Formula & Space group & System & Method & Result \\
\hline
Mg4Pt2Cd & R-3m & - & r2SCAN & cell volume per atom 18.4 Å3/atom \\
AlNaSe$_{2}$ & I4/mcm, No. 140 & - & r2SCAN & density-of-states mass of conduction electrons 0.22 mₑ; conduction band effective density of states N$_{c}$ at 300 K 2.6e+18 cm⁻³; energy of the next conduction band above the lowest one 1.33 eV; effective mass of holes 0.89 mₑ; m$_{h}$* (DOS) 1.2 mₑ; effective density of states at the valence band edge at 300 K 3.1e+19 cm⁻³ \\
M-type GdTaO4 & C2/c & - & r2SCAN & bulk modulus 158 GPa \\
Ru$_{5}$Ge & P2/m, No. 10 & +2% uniaxial strain along [010] & r2SCAN & cell volume per atom 13.9 Å3/atom \\
TcMo$_{2}$B$_{2}$(201) & P4/mbm, No. 127 & - & r2SCAN & surface energy per unit area 2.78 J/m^2 \\
Cu6NbWTe8 & P-4m2 & - & r2SCAN+rVV10 & W-site μ$_{spin}$ magnitude (incl. SOC) 0.35 μB; net spin magnetisation including spin-orbit coupling 0.67 μB per formula unit \\
Cu$_{4}$ZrSc$_{2}$Si$_{4}$ & Immm, No. 71 & - & r2SCAN & ρλ figure of merit along the worst transport axis 28.7 ×10⁻¹⁶ Ω m² \\
Ba3Mo2O9 & R-3c & - & HSE06, on the structure from r2SCAN, of the electrons alone, at long wavelengths & refractive index from the HSE06 hybrid functional 1.987; HSE06-calculated refractive-index anisotropy Δn 0.025 \\
PtPd$_{3}$B$_{2}$ & Pm, No. 6 & - & r2SCAN & free-carrier plasma frequency 5.62 eV; Fermi velocity v$_{F}$ (rms) 7.64 ×10⁵ m/s; ρ$_{0λ}$ product 12.6 ×10⁻¹⁶ Ω m²; lowest plasma frequency ω$_{p}$ 4.14 eV; Drude plasma energy (maximum over directions) 6.67 eV; resistivity × MFP along the best axis 8.30 ×10⁻¹⁶ Ω m² \\
rhombohedral Y$_{6}$WO$_{12}$(01$\bar{1}$2) on a monoclinic Ba$_{3}$P$_{14}$(010) substrate & - & - & r2SCAN+rVV10 & interfacial work of separation 1.01 J/m^2; shortest film–substrate distance 2.51 Å; interface dipole potential step ΔV -1.12 eV \\
TiNiPt2AlGa & Pmm2 & 1 + 1 superlattice & HSE06 & calculated electronic band gap 0.00 eV \\
Ga$_{3}$CoHf$_{3}$ & C2/m, No. 12 & - & PET-OMat-S (machine-learned potential) & G$_{VRH}$ 59.18 GPa; VRH Young's modulus 153.7 GPa; Poisson's ratio (Hill) 0.298; longitudinal wave speed c$_{L}$ in a polycrystal 4.347 km/s; aggregate shear-wave velocity V$_{S}$ 2.330 km/s; Θ$_{D}$ (elastic) 298.4 K \\